Computed values

Crystal  Symmetry  Method  Result
Y<sub>3</sub>Mg<sub>2</sub>Ru  Cmmm  phonons alone in r2SCAN, at 300 K  mean free path of electrons at 300 K in r2SCAN, with any correction for spin-orbit coupling 8.6 nm; phonon-limited resistivity at 300 K in r2SCAN, with any correction for spin-orbit coupling 35.75 μΩ cm
CuZn<sub>3</sub>Te<sub>4</sub>  P-43m  the Boltzmann equation for a metal (on r2SCAN's electron-phonon coupling, with PBEsol's spin-orbit correction)  mean free path of electrons at 300 K in r2SCAN, with any correction for spin-orbit coupling 9.0 nm; phonon-limited resistivity at 300 K in r2SCAN, with any correction for spin-orbit coupling 37.40 μΩ cm; resistivity at 300 K of a square wire 8 nm wide in r2SCAN, with any correction for spin-orbit coupling 57.8 μΩ cm; Drude lifetime of the electrons at 300 K in r2SCAN, with any correction for spin-orbit coupling 18.3 fs; ratio of the highest to the lowest resistivity by direction 1.00; phonon-limited resistivity at 300 K along the best direction 37.40 μΩ cm